Task: estimate the DFT (r2SCAN) result for VCoAlB6 (Pbam).
Answer: net magnetic moment 0.00 μB per formula unit

Q: What does DFT (r2SCAN) give for AmMg2H6 (P4/mmm)?
A: The magnetic moment is 0.00 μB per formula unit.